First-principles data

## RhSbY in Pnma
r²SCAN results
ε2^inter(0.5 eV): 30
ε2^inter(0.75 eV): 16
ε2^inter(1 eV): 12
ε2^inter(1.25 eV): 16
ε2^inter(1.5 eV): 14
ε2^inter(2 eV): 12

## MoNb2Ta4 in Cmmm
HSE06 results
polycrystalline longitudinal sound velocity: 4.596 km/s
S-wave velocity of the polycrystalline material: 2.053 km/s
Debye temperature ΘD from the average sound velocity: 263.0 K